At the r2SCAN+rVV10 level, RbCuSiS3 (C2/m) shows a mean atomic volume of 25.6 Å³/atom.